HPSrTc [P4/nmm, tetragonal] was studied in DFT-r2SCAN, where its Fermi-level DOS projected onto Sr 4d orbitals (per eV per Sr atom) equals 0.087, its Fermi-level DOS projected onto Tc 4d orbitals (per eV per Tc atom) equals 1.32, its Fermi-level DOS projected onto P 3p orbitals (per eV per P atom) equals 0.15 and its Fermi-level DOS projected onto H 1s orbitals (per eV per H atom) equals 0.010.
The (0 1 0) surface of Al<sub>2</sub>O<sub>7</sub>Si<sub>2</sub> [C2/m, monoclinic] (12.2 Å slab) was studied in DFT-PBEsol, where its E<sub>vac</sub> − E<sub>CBM</sub> equals 2.96 eV.
Within DFT-HSE06, Sm incorporated on the Mg sublattice in Mg2GeO4 (magnesium orthogermanate) [Imma] (4e (0, 0.25, 0.64)) (remark: 4f levels left out) is found to have a (+1/0) level relative to the valence band maximum of 4.87 eV and a (+1/0) level's depth below the conduction band minimum of 0.06 eV.
Ge on the P site (Ge<sub>P</sub>) (site 1 of 2) in MgO<sub>10</sub>P<sub>2</sub>Sb<sub>2</sub> [P1, triclinic] (site fraction 1/6) was studied in r²SCAN+D3(BJ)-ATM, where its substitution energy equals 3.35 eV.
The (0 0 1) surface of BaF<sub>4</sub>Mo<sub>2</sub>O<sub>5</sub> [P2<sub>1</sub>, monoclinic] was studied in HSE06, as a correction to r²SCAN+rVV10, where its E<sub>vac</sub> − E<sub>VBM</sub> (HSE06) equals 9.17 eV and its E<sub>vac</sub> − E<sub>C</sub> (HSE06) equals 5.89 eV.
Fe<sub>3</sub>S<sub>2</sub>Se [P-62m, hexagonal] (double counting: fixed, bands: pbesol, kelvin: 600) was studied in PBEsol+DMFT at 600 K with a fixed double counting, paramagnetic, where its DMFT-calculated electronic gap of the paramagnet equals 0.0 eV, its DMFT long-time local moment along one axis in the paramagnetic state, maximum over sites equals 2.48 Bohr magnetons and its maximum DMFT instantaneous local moment √⟨m_z²⟩ equals 2.77 Bohr magnetons.
Within r²SCAN with HSE06 band edges, Al on the Si site (Al<sub>Si</sub>) in Ag<sub>2</sub>BeS<sub>4</sub>Si [I-4, tetragonal] (optimal growth conditions for forming the defect) is found to have a formation energy (charge +1, Fermi level at VBM) of 1.45 eV, a formation energy (charge 0, Fermi level at VBM) of 1.33 eV and a formation energy (charge -1, Fermi level at VBM) of 1.54 eV.
Within DFT-r2SCAN, MoRu<sub>4</sub>Zr<sub>5</sub> [P4/mmm, tetragonal] is found to have an absorption cross section per unit volume of a small sphere in water from 400 to 700 nm of 11 μm²/μm³ and an absorption cross section per unit volume of a small sphere in water from 700 to 1350 nm of 4.6 μm²/μm³.
amorphous Ge5Te88Se7 was studied in r²SCAN+rVV10 (remark: a learned potential made the glass; this method failed its lab check; its conductivities tend to be low), where its κ<sub>AF</sub> at 300 K equals 0.146 W/(m·K) and its thermal diffusivity at 300 K equals 0.129 mm²/s.
Br<sub>7</sub>Cs<sub>3</sub>Mg<sub>2</sub> [I4/mmm, tetragonal] was studied in r²SCAN+rVV10, where its DOS effective mass m<sub>d</sub>* of the conduction band equals 0.45 m₀, its conduction band effective density of states N<sub>c</sub> at 300 K equals 7.5e+18 per cm³, its energy difference between the first and second conduction bands equals 0.88 eV, its hole eff. mass equals 4.5 m₀, its effective hole mass for density of states calculations equals 11 m₀ and its valence band effective density of states N<sub>v</sub> at 300 K equals 9.5e+20 per cm³.
CsO<sub>8</sub>TiW<sub>2</sub> [C2/m, monoclinic] was studied in DFT-HSE06, where its calculated bandgap energy equals 2.10 eV.
luberoite (Pt<sub>5</sub>Se<sub>4</sub>) was studied in DFT-r2SCAN, where its ρλ product along the least favorable axis equals 28.9 ×10⁻¹⁶ Ω m².
Within PET-MAD-S 1.6 (machine-learned potential), As<sub>5</sub>In<sub>6</sub>P [C222, orthorhombic] is found to have a bulk modulus of 57 GPa.
Pd<sub>2</sub>Sc<sub>2</sub>Si [C2/c, monoclinic] was studied in DFT-r2SCAN, where its stiffness coefficient c<sub>44</sub> equals 51.8 GPa, its stiffness coefficient c<sub>55</sub> equals 43.2 GPa, its stiffness coefficient c<sub>66</sub> equals 65.5 GPa, its stiffness coefficient c<sub>15</sub> equals -26.4 GPa, its stiffness coefficient c<sub>25</sub> equals 4.9 GPa and its stiffness coefficient c<sub>35</sub> equals 10.8 GPa.
Within r²SCAN+U shifted to the HSE06 gap, Ca3MgMnO6 [R-3c] is found to have a n<sub>∞</sub> of 2.01, an electronic part of the relative permittivity (ε<sub>el</sub>) of 4.03, a refractive index at 589 nm of 2.06, a zero-frequency electronic birefringence Δn(0) of 0.038, a double refraction for 589 nm light of 0.045 and an Abbe's number of 24.
Al<sub>4</sub>HgMnSe<sub>8</sub> [P-4, tetragonal] was studied in r²SCAN+rVV10 shifted to the HSE06 gap, where its n<sub>∞</sub> equals 2.43, its electronic part of the relative permittivity (ε<sub>el</sub>) equals 5.88, its refractive index at 589 nm equals 2.58, its zero-frequency electronic birefringence Δn(0) equals 0.030, its double refraction for 589 nm light equals 0.040 and its direct absorption edge (α = 1 μm⁻¹) equals 2.80 eV.